r2SCAN gives Al2PdTa (P4/mmm) a Ta 5d partial density of states at the Fermi level per eV per Ta atom of 0.79, a Pd 4d partial density of states at the Fermi level per eV per Pd atom of 0.16 and an Al 3p partial density of states at the Fermi level per eV per Al atom of 0.19.
r2SCAN gives CoZr2 (Immm) a Zr 4d partial density of states at the Fermi level per eV per Zr atom of 0.88 and a Co 3d partial density of states at the Fermi level per eV per Co atom of 0.64.